Rb₂ZrSeS₂ (Cmcm); r2SCAN+rVV10; bulk over shear modulus 2.18; longitudinal sound speed 3.43 km/s; transverse sound speed 1.83 km/s; mean sound speed 2.04 km/s; Debye temperature 193 K; minimum lattice thermal conductivity 0.40 W/(m K)
Ca₄Au₃Ge (I4/mmm); DFT (r2SCAN) (remark: metallic, and in good metals electrons carry most of the heat); bulk over shear modulus 2.18; longitudinal sound speed 3.46 km/s; transverse sound speed 1.84 km/s; mean sound speed 2.06 km/s; Debye temperature 214 K; minimum lattice thermal conductivity 0.48 W/(m K)
La₃PdAg₂In₃ (P6̄2m); DFT (r2SCAN) (remark: metallic, and in good metals electrons carry most of the heat); bulk over shear modulus 2.74; longitudinal sound speed 3.58 km/s; transverse sound speed 1.77 km/s; mean sound speed 1.99 km/s; Debye temperature 202 K; minimum lattice thermal conductivity 0.46 W/(m K)
Sc₂Cu₃Si (P6₃/mmc); DFT (r2SCAN) (remark: metallic, and in good metals electrons carry most of the heat); bulk over shear modulus 1.65; longitudinal sound speed 6.24 km/s; transverse sound speed 3.61 km/s; mean sound speed 4.00 km/s; Debye temperature 487 K; minimum lattice thermal conductivity 1.2 W/(m K)
C₅H₅BF₃NO (P1̄); r2SCAN+rVV10; bulk over shear modulus 2.52; longitudinal sound speed 3.52 km/s; transverse sound speed 1.79 km/s; mean sound speed 2.01 km/s; Debye temperature 283 K; minimum lattice thermal conductivity 0.88 W/(m K)
CuZnP4O12 (C2/c); DFT (r2SCAN); bulk over shear modulus 1.90; longitudinal sound speed 5.71 km/s; transverse sound speed 3.18 km/s; mean sound speed 3.54 km/s; Debye temperature 464 K; minimum lattice thermal conductivity 1.3 W/(m K)
MnSn₂Te₄ (C2/m); r2SCAN+rVV10; bulk over shear modulus 2.77; longitudinal sound speed 3.02 km/s; transverse sound speed 1.49 km/s; mean sound speed 1.67 km/s; Debye temperature 160 K; minimum lattice thermal conductivity 0.35 W/(m K)
Zr6CON (P42nm); DFT (r2SCAN) (remark: metallic, and in good metals electrons carry most of the heat); bulk over shear modulus 2.84; longitudinal sound speed 6.19 km/s; transverse sound speed 3.03 km/s; mean sound speed 3.40 km/s; Debye temperature 399 K; minimum lattice thermal conductivity 1.1 W/(m K)
Sc3RuAl2 (P4/mmm); DFT (r2SCAN) (remark: metallic, and in good metals electrons carry most of the heat); bulk over shear modulus 1.60; longitudinal sound speed 6.50 km/s; transverse sound speed 3.79 km/s; mean sound speed 4.21 km/s; Debye temperature 476 K; minimum lattice thermal conductivity 1.1 W/(m K)
Ba₃AgZn₃ (C2/m); DFT (r2SCAN) (remark: metallic, and in good metals electrons carry most of the heat); bulk over shear modulus 5.03; longitudinal sound speed 2.37 km/s; transverse sound speed 0.94 km/s; mean sound speed 1.07 km/s; Debye temperature 99 K; minimum lattice thermal conductivity 0.23 W/(m K)
Mn₂AuS₄ (Fd3̄m); DFT (r2SCAN) (remark: metallic, and in good metals electrons carry most of the heat); bulk over shear modulus 4.70; longitudinal sound speed 4.48 km/s; transverse sound speed 1.83 km/s; mean sound speed 2.07 km/s; Debye temperature 232 K; minimum lattice thermal conductivity 0.64 W/(m K)
Y2VPt9 (P4/mmm); DFT (r2SCAN) (remark: metallic, and in good metals electrons carry most of the heat); bulk over shear modulus 2.42; longitudinal sound speed 4.34 km/s; transverse sound speed 2.24 km/s; mean sound speed 2.51 km/s; Debye temperature 294 K; minimum lattice thermal conductivity 0.76 W/(m K)
Ca₃Mg₃Zn₈ (Immm); DFT (r2SCAN) (remark: metallic, and in good metals electrons carry most of the heat); bulk over shear modulus 1.76; longitudinal sound speed 4.62 km/s; transverse sound speed 2.62 km/s; mean sound speed 2.92 km/s; Debye temperature 319 K; minimum lattice thermal conductivity 0.74 W/(m K)
KLiCeS₃ (P2₁/m); r2SCAN+rVV10; bulk over shear modulus 1.69; longitudinal sound speed 4.18 km/s; transverse sound speed 2.40 km/s; mean sound speed 2.67 km/s; Debye temperature 270 K; minimum lattice thermal conductivity 0.58 W/(m K)
Hf3ZrRh2 (P4mm); DFT (r2SCAN) (remark: metallic, and in good metals electrons carry most of the heat); bulk over shear modulus 2.54; longitudinal sound speed 4.35 km/s; transverse sound speed 2.21 km/s; mean sound speed 2.48 km/s; Debye temperature 278 K; minimum lattice thermal conductivity 0.69 W/(m K)
Ba₂Sr₃Ga₂ (C2/m); DFT (r2SCAN) (remark: metallic, and in good metals electrons carry most of the heat); bulk over shear modulus 1.94; longitudinal sound speed 2.63 km/s; transverse sound speed 1.45 km/s; mean sound speed 1.62 km/s; Debye temperature 137 K; minimum lattice thermal conductivity 0.25 W/(m K)
C₁₆H₁₅NO₂ (P1̄); r2SCAN+rVV10; bulk over shear modulus 2.36; longitudinal sound speed 3.46 km/s; transverse sound speed 1.80 km/s; mean sound speed 2.01 km/s; Debye temperature 286 K; minimum lattice thermal conductivity 0.89 W/(m K)
CaAs₂ (P2₁/m); DFT (r2SCAN); bulk over shear modulus 1.57; longitudinal sound speed 4.55 km/s; transverse sound speed 2.67 km/s; mean sound speed 2.96 km/s; Debye temperature 310 K; minimum lattice thermal conductivity 0.68 W/(m K)
ilmenite-type manganese metastannate; r2SCAN+U; bulk over shear modulus 2.80; longitudinal sound speed 6.21 km/s; transverse sound speed 3.06 km/s; mean sound speed 3.43 km/s; Debye temperature 445 K; minimum lattice thermal conductivity 1.3 W/(m K)
LuU₄O₄S₅ (I4/mmm); DFT (r2SCAN) (remark: metallic, and in good metals electrons carry most of the heat); bulk over shear modulus 1.81; longitudinal sound speed 4.52 km/s; transverse sound speed 2.55 km/s; mean sound speed 2.83 km/s; Debye temperature 322 K; minimum lattice thermal conductivity 0.78 W/(m K)
BP₃N₆ (P2₁/c); DFT (r2SCAN); bulk over shear modulus 1.29; longitudinal sound speed 10.8 km/s; transverse sound speed 6.69 km/s; mean sound speed 7.38 km/s; Debye temperature 1034 K; minimum lattice thermal conductivity 3.0 W/(m K)
La₂PtN₂ (I4/mmm); DFT (r2SCAN); bulk over shear modulus 2.25; longitudinal sound speed 4.66 km/s; transverse sound speed 2.46 km/s; mean sound speed 2.75 km/s; Debye temperature 314 K; minimum lattice thermal conductivity 0.78 W/(m K)
Sr₂MgZn₂ (C2/c); DFT (r2SCAN) (remark: metallic, and in good metals electrons carry most of the heat); bulk over shear modulus 2.43; longitudinal sound speed 3.49 km/s; transverse sound speed 1.80 km/s; mean sound speed 2.01 km/s; Debye temperature 195 K; minimum lattice thermal conductivity 0.42 W/(m K)
C₆H₈CuIN₂ (P2₁/c); r2SCAN+rVV10; bulk over shear modulus 2.48; longitudinal sound speed 3.46 km/s; transverse sound speed 1.77 km/s; mean sound speed 1.98 km/s; Debye temperature 267 K; minimum lattice thermal conductivity 0.80 W/(m K)
Sn3As2Te2S4 (R-3m); r2SCAN+rVV10; bulk over shear modulus 1.66; longitudinal sound speed 3.82 km/s; transverse sound speed 2.21 km/s; mean sound speed 2.45 km/s; Debye temperature 250 K; minimum lattice thermal conductivity 0.54 W/(m K)
Ti₅Co₄Ag (P4/mmm); DFT (r2SCAN) (remark: metallic, and in good metals electrons carry most of the heat); bulk over shear modulus 2.07; longitudinal sound speed 5.93 km/s; transverse sound speed 3.21 km/s; mean sound speed 3.59 km/s; Debye temperature 442 K; minimum lattice thermal conductivity 1.2 W/(m K)
MgV₄O₈ (Pm); r2SCAN+U; bulk over shear modulus 2.06; longitudinal sound speed 7.16 km/s; transverse sound speed 3.89 km/s; mean sound speed 4.33 km/s; Debye temperature 588 K; minimum lattice thermal conductivity 1.7 W/(m K)
Ba₂Au₃InAl₄ (P4̄m2); DFT (r2SCAN) (remark: metallic, and in good metals electrons carry most of the heat); bulk over shear modulus 2.21; longitudinal sound speed 3.78 km/s; transverse sound speed 2.01 km/s; mean sound speed 2.24 km/s; Debye temperature 234 K; minimum lattice thermal conductivity 0.53 W/(m K)
MgZn₂WN₄ (I4̄2m); DFT (r2SCAN); bulk over shear modulus 2.23; longitudinal sound speed 6.04 km/s; transverse sound speed 3.20 km/s; mean sound speed 3.58 km/s; Debye temperature 461 K; minimum lattice thermal conductivity 1.3 W/(m K)
YbMn₂Ge₂ (I4/mmm); DFT (r2SCAN) (remark: metallic, and in good metals electrons carry most of the heat); bulk over shear modulus 1.46; longitudinal sound speed 4.18 km/s; transverse sound speed 2.50 km/s; mean sound speed 2.76 km/s; Debye temperature 313 K; minimum lattice thermal conductivity 0.74 W/(m K)
ordered CaTe₀.₈S₀.₂ (Immm); r2SCAN+rVV10; bulk over shear modulus 1.50; longitudinal sound speed 4.53 km/s; transverse sound speed 2.69 km/s; mean sound speed 2.98 km/s; Debye temperature 285 K; minimum lattice thermal conductivity 0.57 W/(m K)
Mn2Pd9Ag (P4/mmm); DFT (r2SCAN) (remark: metallic, and in good metals electrons carry most of the heat); bulk over shear modulus 3.08; longitudinal sound speed 4.62 km/s; transverse sound speed 2.20 km/s; mean sound speed 2.48 km/s; Debye temperature 299 K; minimum lattice thermal conductivity 0.82 W/(m K)